DFT results

| Formula | Symmetry | Functional | Remark | Result |
|---|---|---|---|---|
| HfNb3Al2C2 | P3m1 | r²SCAN | - | DOS(EF) (with SOC) 0.37 per eV per atom; cohesion energy calculated with SO coupling 6.58 eV/atom |
| SrPt2Ge2 | P4/nmm | r²SCAN | - | density ρ 10.5 g/cm³ |
| Sc2HfInC | P4/mmm | vdW-DF-cx | without LO-TO splitting | highest-frequency Γ mode without LO–TO splitting 553 cm-1 |
| C9H13Ga | P-1 | r²SCAN+rVV10 | - | hole effective mass at 9° from the a axis 3.5 m_0; effective mass of holes at 20° to the ac-plane normal 5.8 m_0; effective hole mass along a direction tilted 5° from the normal to the a–b plane 26 m_0 |
| Zr2Fe21B6 | Fm-3m | r²SCAN | - | ωp 2.54 eV; rms Fermi velocity ⟨v_F²⟩^(1/2) 2.33 ×10⁵ m/s; ρλ 23.2 ×10⁻¹⁶ Ω m²; transport spin polarization 58 % |
| Pd2ZnIn | Fm-3m | r²SCAN | - | DOS(EF) 0.34 per eV per atom |
| K4ZnAsP | R3m | PET-OMat-S (machine-learned potential) | - | atomic volume 36.2 Å3/atom |
| a-La0.9Sc0.1O1.5/Ga2AsP interface | - | r²SCAN | a learned potential made the glass; this method failed its lab check | density ρ of the insulating film 5.785 g/cm³; ε∞ of the gate dielectric 4.140 |